Computed values

Within DFT-r2SCAN, ZrV$_{2}$Pd$_{4}$As$_{4}$ [Pm, #6] is found to have an energy above hull of 68 meV/atom, a cohesive energy of 4.50 eV/atom, a states at Fermi level of 0.47 per eV per atom, an unenhanced Sommerfeld coefficient of 12.2 mJ/(mol K²) and a density of 8.17 g/cm³. La$_{2}$Ag$_{2}$Zn$_{15}$ [R$\bar{3}$m, #166] was studied in DFT-r2SCAN, where its energy above hull equals 0.0 meV/atom, its cohesive energy equals 2.16 eV/atom, its states at Fermi level equals 0.37 per eV per atom, its unenhanced Sommerfeld coefficient equals 16.5 mJ/(mol K²) and its density equals 7.74 g/cm³. BaH$_{2}$ [Pnma, #62] was studied in DFT-r2SCAN, where its isochoric heat capacity (50 K) equals 15.9 J/(mol K), its isochoric heat capacity (100 K) equals 22.5 J/(mol K), its isochoric heat capacity (200 K) equals 33.6 J/(mol K), its isochoric heat capacity (298 K) equals 45.6 J/(mol K), its isochoric heat capacity (600 K) equals 64.2 J/(mol K) and its isochoric heat capacity (1000 K) equals 70.5 J/(mol K). In experiments on BaH2 (Pnma), the heat capacity is 46 J/(mol K) (298 K). Within DFT-r2SCAN, amorphous Mo74Si26 (remark: a learned potential made the glass) is found to have a vibrational entropy at 300 K of 3.49 k_B per atom and a zero-point energy of 39.4 meV/atom. Within a learned potential, harmonic, on a structure that the potential relaxed and DFT didn't, LaAgCd10 [I41/amd] (element: La) is found to have a ratio of the lowest phonon gap's upper edge to its lower (1 if there is no gap) by a learned potential of 1, a zero-point energy by a learned potential of 17.7 meV per atom, a vibrational entropy at 298 K by a learned potential of 568 J/(mol K) and a mean frequency of La's vibrations by a learned potential of 77 cm⁻¹. Within DFT-r2SCAN, Sc$_{9}$Te$_{2}$ [Cmc2$_{1}$, #36] is found to have an energy above hull of 1 meV/atom, a cohesive energy of 4.21 eV/atom, a states at Fermi level of 0.69 per eV per atom, an unenhanced Sommerfeld coefficient of 17.8 mJ/(mol K²), a density of 4.15 g/cm³ and a formation energy with spin-orbit coupling of -0.502 eV/atom. CrC [I4$_{1}$/amd, #141] (same cell size and shape as CrB) was studied in PBEsol+DMFT (remark: doubtful: a control may not isolate what it is meant to, or may not be quite as described), where its electronic heat capacity coefficient γ equals 7.224 mJ/(mol K²). Within PBEsol+DMFT, CsRb$_{2}$RhO$_{4}$ [I$\bar{4}$m2, #119] (-3% axial strain along [001] at fixed cross-section) is found to have an electronic heat capacity coefficient γ of 17.624 mJ/(mol K²). Ti$_{3}$GeO [Pm$\bar{3}$m, #221] was studied in PBEsol+DMFT, where its electronic heat capacity coefficient γ equals 29.375 mJ/(mol K²). Mg$_{2}$Ni$_{7}$P$_{4}$ [Pmn2$_{1}$, #31] was studied in DFT-r2SCAN, where its energy above hull equals 0.0 meV/atom, its cohesive energy equals 4.40 eV/atom, its states at Fermi level equals 0.50 per eV per atom, its unenhanced Sommerfeld coefficient equals 15.2 mJ/(mol K²) and its density equals 6.02 g/cm³. Within DFT-r2SCAN, NbPt [P4/mmm, #123] is found to have a lowest optical phonon at the zone centre (negative if imaginary) of 140.7 cm⁻¹, a mean linear thermal expansion coefficient at 300 K of 7.629 10⁻⁶/K, a thermal expansion coefficient across the c axis at 300 K of 8.372 10⁻⁶/K, a thermal expansion coefficient along the c axis at 300 K of 6.144 10⁻⁶/K, a mean Grüneisen parameter at 300 K of 2.298 and a heat capacity at constant pressure at 300 K of 49.08 J/(mol K). Within DFT-r2SCAN, YMg$_{7}$Cu$_{5}$ [Imm2, #44] is found to have an energy above hull of 51 meV/atom, a cohesive energy of 2.82 eV/atom, a states at Fermi level of 0.45 per eV per atom, an unenhanced Sommerfeld coefficient of 13.9 mJ/(mol K²) and a density of 4.21 g/cm³. V$_{3}$In [Pm$\bar{3}$n, #223] (same cell size and shape as Ta$_{3}$In) was studied in PBEsol+DMFT, where its electronic heat capacity coefficient γ equals 73.44 mJ/(mol K²). Within DFT-r2SCAN, AuAlSn [P4/nmm] is found to have an energy above hull of 110 meV/atom, a cohesive energy of 3.60 eV/atom, a states at Fermi level of 0.29 per eV per atom, an unenhanced Sommerfeld coefficient of 2.07 mJ/(mol K²), a density of 9.45 g/cm³ and a formation energy with spin-orbit coupling of -0.200 eV/atom. Within DFT-r2SCAN, SrNiCu$_{2}$Ga$_{4}$ [R$\bar{3}$m, #166] is found to have an energy above hull of 91 meV/atom, a cohesive energy of 3.50 eV/atom, a states at Fermi level of 0.33 per eV per atom, an unenhanced Sommerfeld coefficient of 6.32 mJ/(mol K²) and a density of 6.68 g/cm³. Within DFT-r2SCAN, Sr$_{7}$Al$_{10}$ [R$\bar{3}$m, #166] is found to have an energy above hull of 0.0 meV/atom, a cohesive energy of 3.14 eV/atom, a states at Fermi level of 0.32 per eV per atom, an unenhanced Sommerfeld coefficient of 12.9 mJ/(mol K²) and a density of 3.12 g/cm³. Within PBEsol+DMFT, CrW$_{3}$Si$_{8}$ [C222, #21] is found to have an electronic heat capacity coefficient γ of 6.96 mJ/(mol K²). La$_{3}$CuAl$_{4}$ [Pmmn, #59] was studied in DFT-r2SCAN, where its energy above hull equals 62 meV/atom, its cohesive energy equals 4.17 eV/atom, its states at Fermi level equals 0.63 per eV per atom, its unenhanced Sommerfeld coefficient equals 11.92 mJ/(mol K²) and its density equals 4.90 g/cm³. FeRuP$_{4}$ [P2/m, #10] was studied in DFT-r2SCAN, where its isochoric heat capacity (50 K) equals 7.2 J/(mol K), its isochoric heat capacity (100 K) equals 40.8 J/(mol K), its isochoric heat capacity (200 K) equals 97.8 J/(mol K), its isochoric heat capacity (298 K) equals 121.8 J/(mol K), its isochoric heat capacity (600 K) equals 142.2 J/(mol K) and its isochoric heat capacity (1000 K) equals 147.0 J/(mol K). Within PBEsol+DMFT, Co$_{2}$Al$_{3}$ [P$\bar{3}$m1, #164] is found to have an electronic heat capacity coefficient γ of 13.695 mJ/(mol K²). α-quartz SiO$_{2}$ [P3$_{2}$21, #154] was studied in DFT-r2SCAN, where its entropy at 298.15 K equals 41.58 J/(mol K). As measured, SiO2 (P3221) has a standard entropy of 41.8 J/(mol K) (quartz, 298 K, third-law calorimetry). Within DFT-r2SCAN, La$_{3}$NiGa$_{3}$ [C2/m, #12] is found to have an energy above hull of 58 meV/atom, a cohesive energy of 4.17 eV/atom, a states at Fermi level of 0.77 per eV per atom, an unenhanced Sommerfeld coefficient of 12.74 mJ/(mol K²) and a density of 6.58 g/cm³. Within DFT-r2SCAN, Sc6AuIn3 [P21/m] is found to have an energy above hull of 63 meV/atom, a cohesive energy of 4.00 eV/atom, a states at Fermi level of 0.55 per eV per atom, an unenhanced Sommerfeld coefficient of 12.9 mJ/(mol K²), a density of 6.04 g/cm³ and a formation energy with spin-orbit coupling of -0.530 eV/atom. Y5GeSi2 [I4/mcm] was studied in DFT-r2SCAN, where its energy above hull equals 59 meV/atom, its cohesive energy equals 5.00 eV/atom, its states at Fermi level equals 0.95 per eV per atom, its unenhanced Sommerfeld coefficient equals 18.00 mJ/(mol K²) and its density equals 4.86 g/cm³. Within r2SCAN+rVV10, C10H8MnN6O4S2 [P-1] is found to have a vibrational entropy (50 K) of 53 J/(mol K), a vibrational entropy (100 K) of 140 J/(mol K), a vibrational entropy (200 K) of 288 J/(mol K), a vibrational entropy (298 K) of 412 J/(mol K), a vibrational entropy (600 K) of 725 J/(mol K) and a vibrational entropy (1000 K) of 1029 J/(mol K). Sr$_{3}$Ga$_{2}$Ge$_{4}$ [C2/m, #12] was studied in DFT-r2SCAN, where its energy above hull equals 27 meV/atom, its cohesive energy equals 3.54 eV/atom, its states at Fermi level equals 0.41 per eV per atom, its unenhanced Sommerfeld coefficient equals 8.73 mJ/(mol K²) and its density equals 5.08 g/cm³. ZnRhTe [F$\bar{4}$3m, #216] was studied in PBEsol+DMFT, where its electronic heat capacity coefficient γ equals 3.417 mJ/(mol K²). Within DFT-r2SCAN, La$_{2}$Mn$_{12}$GaGe$_{11}$ [Cm, #8] is found to have an energy above hull of 106 meV/atom, a cohesive energy of 3.79 eV/atom, a states at Fermi level of 0.35 per eV per atom, an unenhanced Sommerfeld coefficient of 21.1 mJ/(mol K²) and a density of 6.93 g/cm³. CaAu$_{2}$O$_{4}$ [I4$_{1}$/a, #88] was studied in DFT-r2SCAN, where its vibrational entropy (50 K) equals 11.9 J/(mol K), its vibrational entropy (100 K) equals 41.3 J/(mol K), its vibrational entropy (200 K) equals 100.1 J/(mol K), its vibrational entropy (298 K) equals 149.8 J/(mol K), its vibrational entropy (600 K) equals 255.5 J/(mol K) and its vibrational entropy (1000 K) equals 340.9 J/(mol K). Within DFT-r2SCAN, Y2ScRu [Imm2] is found to have an energy above hull of 90 meV/atom, a cohesive energy of 4.89 eV/atom, a states at Fermi level of 0.86 per eV per atom, an unenhanced Sommerfeld coefficient of 8.12 mJ/(mol K²) and a density of 5.54 g/cm³. Within DFT-r2SCAN, amorphous Cu$_{3}$La (remark: a learned potential made the glass) is found to have a vibrational entropy at 300 K of 5.03 k_B per atom and a zero-point energy of 22.7 meV/atom. LiMgCoPb [F-43m] (on the lattice of LiMgPtPb) was studied in PBEsol+DMFT, where its electronic heat capacity coefficient γ equals 15.924 mJ/(mol K²).